Zr4Fe7Ge6 (space group Im-3m, #229); DFT (PBEsol) (remark: doubtful); unit cell volume (Z = 2): 479.3 Å³
Zr2MnIr (space group P4/mmm); DFT (r2SCAN); unit cell volume (Z = 1): 72.60 Å³; volume per atom: 18.15 Å³
behierite (TaBO4); DFT (r2SCAN); unit cell volume: 212.4 Å³; number of atoms in the cell: 24